Calculated properties

When C14H10N2Se (C2/c, no. 15) is calculated with r2SCAN+rVV10 shifted to the HSE06 gap, the onset of direct absorption at 1 per μm is 3.62 eV, the theoretical onset above band gap is 0.05 eV, the onset of direct absorption at 10 per μm is 3.64 eV, the direct absorption at 589 nm is 0.00 per μm and the efficiency of an ideal solar cell 0.5 μm thick by direct absorption is 0.8 %.

We ran r2SCAN shifted to the HSE06 gap on sinoite (Si2ON2) and found that its onset of direct absorption at 1 per μm is 7.77 eV, its theoretical onset above band gap is 1.16 eV, its onset of direct absorption at 10 per μm is 8.29 eV, its direct absorption at 589 nm is 0.00 per μm and its efficiency of an ideal solar cell 0.5 μm thick by direct absorption is 0.0 %.

We ran r2SCAN shifted to the HSE06 gap on CuZnSi4O10 (P4/ncc, no. 130) and found that its onset of direct absorption at 1 per μm is 4.38 eV, its theoretical onset above band gap is 0.01 eV, its onset of direct absorption at 10 per μm is 5.02 eV, its direct absorption at 589 nm is 0.00 per μm and its efficiency of an ideal solar cell 0.5 μm thick by direct absorption is 0.0 %.

We ran r2SCAN shifted to the HSE06 gap on SrSnF6 (R-3m) and found that its onset of direct absorption at 1 per μm is 7.88 eV, its theoretical onset above band gap is 0.61 eV, its onset of direct absorption at 10 per μm is 8.41 eV, its direct absorption at 589 nm is 0.00 per μm and its efficiency of an ideal solar cell 0.5 μm thick by direct absorption is 0.0 %.